DFT results

Crystal & Symmetry & Functional & Electrons outside the atoms per formula unit \\
\hline
Sc$_{14}$HfNb & Amm2 & r2SCAN & 1.00 \\
Y4ZnSb & F-43m & r2SCAN & 0.37 \\
YMg$_2$Ag & Cmcm & r2SCAN & 0.18 \\
CaMg$_7$Al$_5$ & Imm2 & r2SCAN & 0.63 \\
LaY2In2 & Cmcm & r2SCAN & 0.14 \\
Y$_6$CoIn$_2$ & Fm-3m & r2SCAN & 0.20 \\
Y3Zr & P-6m2 & r2SCAN & 0.05 \\
Ba$_2$SrCa$_7$ & Cmmm & r2SCAN & 0.53 \\
Sc5Ni2Ge & I4/mcm & r2SCAN & 0.18 \\
Sm9Ga4 & I4/m & r2SCAN & 0.25 \\
Y$_6$As$_5$ & C2/m & r2SCAN+rVV10 & 0.18 \\
La6Sn2C & Fm-3m & r2SCAN & 0.03 \\